Simulation summary

crystal; symmetry; method; remark; net moment per formula unit [μB]
Fe7Ge4; Cmcm; DFT-r2SCAN; the magnetic order is undecided; 12.5
BaNiAuGa2; P4/nmm; DFT-PBE; -; 0.00
La3Sb2S; Fddd; rev-vdW-DF2; -; 0.00
MgSiF6; Imma; r2SCAN+rVV10; -; 0.00
Co2Fe; C2/c; DFT-PBEsol; another spin order may be lower; 5.57
RbKSe; F-43m; r2SCAN+rVV10; -; 0.00
MgTi4C3; R-3m; DFT-r2SCAN; -; 0.00
SrMnSi; P4/nmm; DFT-HSE06; other calculations of this phase find no net moment; 3.41
CrGeAl2; I4/mmm; PBEsol+SOC; -; 0.00
HfPd7P2; I4/mmm; DFT-r2SCAN; -; 0.00
Ga2S3; Cm; DFT-r2SCAN; -; 0.00
Mg14FeCrO16; Pmmm; r2SCAN+U; -; 0.00
GeBAsO6; Cc; DFT-r2SCAN; -; 0.00
BaCaRu2O6; Fm-3m; DFT-r2SCAN; another spin order may be lower; 4.17
Ba4ZnO; Immm; DFT-r2SCAN; the magnetic order is undecided; 0.32
C3O3N3Cl3; Pbcn; r2SCAN+D4; -; 0.00
BaNb5O8; P4/m; DFT-r2SCAN; -; 0.00
Ni5InBi2; I4/mmm; DFT-r2SCAN; -; 0.00
Sr2CaAs2; Cmc21; DFT-r2SCAN; -; 0.00
HoFe3B2; P6/mmm; DFT-HSE06; "doubtful: a reported test of magnetic order or of stability may not show what is said of it; other calculations of this phase find no net moment"; 10.15
Ce2PtRh5B2; I4/mmm; DFT-r2SCAN; another spin order may be lower; 0.98
NaW2O2Br6; Immm; r2SCAN+rVV10; -; 0.00
columbite-(Mn) (MnNb2O6); -; PBE+D3; "D3 may have made this false; in its own antiferromagnetic order"; 0.00
Zn3Pt6CoNi2; C2/m; DFT-r2SCAN; "doubtful; another spin order may be lower"; 4.73
Ti5Al3N; P63/mcm; DFT-r2SCAN; -; 0.00
PbNi7B16O32; C2; r2SCAN+U; -; 2.00
RbBe2PuCl8; R-3; r2SCAN+U; -; 5.00
Ta4VCrFe2; P4/mmm; DFT-r2SCAN; another spin order may be lower; 2.07
Ca3FeO4; Pm-3m; DFT-r2SCAN; another spin order may be lower; 4.0
demicheleite-(I) (BiSI); -; DFT-r2SCAN; -; 0.00
Sr2AuO3; Cmcm; r2SCAN+rVV10; -; 0.00
CaBi3; Pm-3m; r2SCAN+rVV10; -; 0.00